According to r2SCAN, tetragonal Hf1 Si2 Ta2 (P4/mbm) has an absorptive part ε$_2$ of the interband dielectric function averaged from 800 to 2500 nm of 40. According to r2SCAN, orthorhombic As1 Au1 Sc2 (Cmcm) has an absorptive part ε$_2$ of the interband dielectric function averaged from 800 to 2500 nm of 15. According to r2SCAN, orthorhombic Ga2 Sn3 Sr3 (Cmcm) has an absorptive part ε$_2$ of the interband dielectric function averaged from 800 to 2500 nm of 25. At the r2SCAN level, rhombohedral La3 Pd8 Zn1 (R3m) shows an absorptive part ε$_2$ of the interband dielectric function averaged from 800 to 2500 nm of 34. According to r2SCAN, tetragonal Co2 Nd1 P2 (I4/mmm) has an absorptive part ε$_2$ of the interband dielectric function averaged from 800 to 2500 nm of 26. At the r2SCAN level, orthorhombic Mg1 Sc1 Sn1 Zn1 (Pmmm) shows an absorptive part ε$_2$ of the interband dielectric function averaged from 800 to 2500 nm of 21. At the r2SCAN level, hexagonal Ga3 Nb2 Zr3 (P6$_3$/mcm) shows an absorptive part ε$_2$ of the interband dielectric function averaged from 800 to 2500 nm of 32. At the r2SCAN level, Ti4GeSiC2 (P-6m2) shows an absorptive part ε$_2$ of the interband dielectric function averaged from 800 to 2500 nm of 23. According to r2SCAN, TaCoB2 (Pnma) has an absorptive part ε$_2$ of the interband dielectric function averaged from 800 to 2500 nm of 51. According to r2SCAN, orthorhombic Al1 Cu1 Ir2 Zn2 Zr3 (Amm2) has an absorptive part ε$_2$ of the interband dielectric function averaged from 800 to 2500 nm of 40. At the r2SCAN level, Ca2GaGe (P21/m) shows an absorptive part ε$_2$ of the interband dielectric function averaged from 800 to 2500 nm of 7.1. According to r2SCAN, tetragonal Al4 Ga2 La1 Pt1 (P4/mmm) has an absorptive part ε$_2$ of the interband dielectric function averaged from 800 to 2500 nm of 32. According to r2SCAN, orthorhombic Hf3 Ir2 Si3 (Cmcm) has an absorptive part ε$_2$ of the interband dielectric function averaged from 800 to 2500 nm of 21. According to r2SCAN, hcp Y (P63/mmc) has an absorptive part ε$_2$ of the interband dielectric function averaged from 800 to 2500 nm of 25. According to r2SCAN, La2Rh2Ir3B4 (Fmmm) has an absorptive part ε$_2$ of the interband dielectric function averaged from 800 to 2500 nm of 24. At the r2SCAN level, tetragonal Cr2 V3 (I4/mmm) shows an absorptive part ε$_2$ of the interband dielectric function averaged from 800 to 2500 nm of 19. At the r2SCAN level, orthorhombic B2 Ho1 Ru1 (Pnma) shows an absorptive part ε$_2$ of the interband dielectric function averaged from 800 to 2500 nm of 23. According to r2SCAN, hexagonal Ca2 Ge3 Zn1 (P6$_3$/mmc) has an absorptive part ε$_2$ of the interband dielectric function averaged from 800 to 2500 nm of 8.5. According to r2SCAN, monoclinic In1 Pd1 Pt2 (P2$_1$/m) has an absorptive part ε$_2$ of the interband dielectric function averaged from 800 to 2500 nm of 44. According to r2SCAN, rhombohedral C1 N1 Ti2 (R-3m) has an absorptive part ε$_2$ of the interband dielectric function averaged from 800 to 2500 nm of 4.8. According to r2SCAN, CuAgAu (P21/m) has an absorptive part ε$_2$ of the interband dielectric function averaged from 800 to 2500 nm of 29. At the r2SCAN level, Ta5NbMn4 (P4/mmm) shows an absorptive part ε$_2$ of the interband dielectric function averaged from 800 to 2500 nm of 29. According to r2SCAN, CuAg2Au (P4mm) has an absorptive part ε$_2$ of the interband dielectric function averaged from 800 to 2500 nm of 12. At the r2SCAN level, rhombohedral ordered Cu$_4$Se$_{1.5}$S$_{1.5}$ (R-3m) shows an absorptive part ε$_2$ of the interband dielectric function averaged from 800 to 2500 nm of 34. At the r2SCAN+rVV10 level, tetragonal Ag1 Au1 Ba1 Sb2 (P4/nmm) shows an absorptive part ε$_2$ of the interband dielectric function averaged from 800 to 2500 nm of 13. At the r2SCAN level, Sc2Pt2Si3 (Cmcm) shows an absorptive part ε$_2$ of the interband dielectric function averaged from 800 to 2500 nm of 24. According to r2SCAN+rVV10, monoclinic La6 P5 S1 (C2/m) has an absorptive part ε$_2$ of the interband dielectric function averaged from 800 to 2500 nm of 0.66. At the r2SCAN level, hexagonal Al3 Au2 Hf3 Pd1 (P-62m) shows an absorptive part ε$_2$ of the interband dielectric function averaged from 800 to 2500 nm of 31. At the r2SCAN level, LaY2Mg3 (P4/mmm) shows an absorptive part ε$_2$ of the interband dielectric function averaged from 800 to 2500 nm of 29. At the r2SCAN level, orthorhombic Ce4 O4 S3 (Pbam) shows an absorptive part ε$_2$ of the interband dielectric function averaged from 800 to 2500 nm of 1.0. At the r2SCAN level, tetragonal Sn1 Ta1 Zr1 (P4/nmm) shows an absorptive part ε$_2$ of the interband dielectric function averaged from 800 to 2500 nm of 33.